First-principles data

| Formula | Symmetry | Theory | Result |
|---|---|---|---|
| Ir2HfYb | P4/mmm | DFT (r2SCAN) | asymmetry parameter of the electric field gradient at Hf 0.00 |
| Ir7Ho4Ge6 | Im-3m | DFT (r2SCAN) | asymmetry parameter of the electric field gradient at Ge 0.00 |
| TiMnRu2 | P4/mmm | DFT (r2SCAN) | asymmetry parameter of the electric field gradient at Ru 0.90; modulus of the ruthenium nuclear quadrupole coupling e²Qq/h 14.7 MHz; highest-frequency Ru NQR line 3.95 MHz |
| Pt6MnHf | P4/mmm | DFT (r2SCAN) | asymmetry parameter of the electric field gradient at Hf 0.00; zz component of the Mn electric-field-gradient tensor in its principal axis system 0.48 ×10²¹ V/m²; asymmetry parameter of the electric field gradient at Mn 0.00 |
| TaNbIr2 | P4/mmm | DFT (r2SCAN) | asymmetry parameter of the electric field gradient at Ta 0.00; asymmetry parameter of the electric field gradient at Nb 0.00 |
| ScMgAl | P63/mmc | DFT (r2SCAN) | asymmetry parameter of the electric field gradient at Al 0.00; modulus of the aluminum nuclear quadrupole coupling e²Qq/h 1.57 MHz; highest-frequency Al NQR line 0.471 MHz |
| Pb2MgLi | P4/mmm | DFT (r2SCAN) | asymmetry parameter of the electric field gradient at Pb 0.22 |
| CoRhIrPt | P4mm | DFT (r2SCAN) | asymmetry parameter of the electric field gradient at Co 0.00 |
| NdRu4P12 | Im-3 | DFT (r2SCAN) | asymmetry parameter of the electric field gradient at P 0.60 |
| PdIrNb2 | P4/mmm | DFT (r2SCAN) | asymmetry parameter of the electric field gradient at Nb 0.00; highest-frequency Nb NQR line 1.35 MHz; zz component of the Pd electric-field-gradient tensor in its principal axis system -1.01 ×10²¹ V/m²; asymmetry parameter of the electric field gradient at Pd 0.00 |